amorphous C75H25 at 1.807 g/cm³
functional: r2SCAN+rVV10
remark: a learned potential made the glass
pressure (p): 0.2 GPa